{"compound": "RuNiGeSi", "space_group": "Pmn21", "method": "SevenNet-l3i5 (machine-learned potential)", "unit cell volume (Z = 2) [Å³]": 110.0}
{"compound": "WCd7Zn8Sn16Sb32", "space_group": "P-4", "method": "r2SCANh", "unit-cell volume [Å³]": 2109, "number of atoms in the cell": 64, "volume per atom [Å³]": 32.96}
{"compound": "ordered BaHf0.125Ti0.875O3", "space_group": "I4mm", "method": "DFT-r2SCAN", "unit cell volume [Å³]": 1051, "number of atoms in the cell": 80}
{"compound": "Cr2GeC MAX phase", "space_group": "P63/mmc", "method": "DFT-PBEsol", "unit cell volume (Z = 2) [Å³]": 86.80}
{"compound": "Ba3GeO", "space_group": "Imma", "method": "DFT-r2SCAN", "conventional cell volume (Z = 4) [Å³]": 620.1, "volume per atom [Å³]": 31.01}
{"compound": "TiNbMoGa", "space_group": "P4mm", "method": "AM05", "conventional cell volume [Å³]": 62.90, "number of formula units Z": 1}
{"compound": "AuCaSb", "space_group": "F-43m", "method": "vdW-DF-cx", "cell volume V (12 atoms) [Å³]": 310.5, "volume per atom [Å³]": 25.87}
{"compound": "Na4Ni3MnO8", "space_group": "R-3m", "method": "DFT-r2SCAN", "unit cell volume (hexagonal axes) [Å³]": 473.3, "number of formula units Z": 3}
{"compound": "1T-SnSe2", "method": "PBE+rVV10L", "unit-cell volume [Å³]": 80.07, "number of formula units Z": 1}
{"compound": "Cu2GeS3", "space_group": "Imm2", "method": "MACE-MPA-0 (machine-learned potential)", "unit cell volume [Å³]": 224.0, "number of atoms in the cell": 12, "volume per atom [Å³]": 18.67}
{"compound": "Li3Sb", "space_group": "Fm-3m", "method": "PET-OMAD-S (machine-learned potential)", "volume of the conventional unit cell [Å³]": 272.7, "number of atoms in the cell": 16}
{"compound": "TaPd2", "space_group": "Cmcm", "method": "SOGGA", "volume of the unit cell [Å³]": 184.3, "number of atoms in the cell": 12}
{"compound": "RbSc13Hf6S32", "space_group": "P2/m", "method": "r2SCAN+rVV10", "volume of the unit cell (52 atoms) [Å³]": 1207}
{"compound": "HfMn4Al8", "space_group": "I4/mmm", "method": "DFT-PBE", "unit cell volume (26 atoms) [Å³]": 368.7}
{"compound": "SrBiS2Cl", "space_group": "C2/m", "method": "AM05", "volume of the conventional unit cell [Å³]": 582.5, "number of atoms in the cell": 20}
{"compound": "Fe3Si", "space_group": "Pm-3m", "method": "DFT-PBE", "unit-cell volume (Z = 1) [Å³]": 45.54}
{"compound": "Th2O2NF", "space_group": "R3m", "method": "DFT-HSE06", "cell volume (hexagonal axes) [Å³]": 268.2, "number of formula units Z": 3, "volume per atom [Å³]": 14.90}
{"compound": "ordered Mg0.5Cd0.25Zn0.25Te0.5Se0.5", "space_group": "Pmm2", "method": "DFT-r2SCAN", "unit cell volume [Å³]": 233.9, "number of atoms in the cell": 8}
{"compound": "Si6C5Ge", "space_group": "Cm", "method": "PET-OMAD-S (machine-learned potential)", "volume of the conventional unit cell (24 atoms) [Å³]": 282.1}
{"compound": "C15H9BrN6O8", "space_group": "P-1", "method": "r2SCAN+rVV10", "unit-cell volume [Å³]": 817.4, "number of formula units Z": 2}
{"compound": "Ge2SSe", "space_group": "Pmmn", "method": "DFT-PBE", "unit cell volume [Å³]": 180.4, "number of formula units Z": 2}
{"compound": "MnZnSb", "space_group": "P21/m", "method": "DFT-r2SCAN", "unit cell volume [Å³]": 113.5, "number of atoms in the cell": 6}
{"compound": "W3MoO12", "space_group": "Pmm2", "method": "PET-OMAD-S (machine-learned potential)", "unit cell volume [Å³]": 222.7, "number of atoms in the cell": 16, "volume per atom [Å³]": 13.92}
{"compound": "galena (PbS)", "method": "DFT-r2SCAN", "unit-cell volume (8 atoms) [Å³]": 213.4}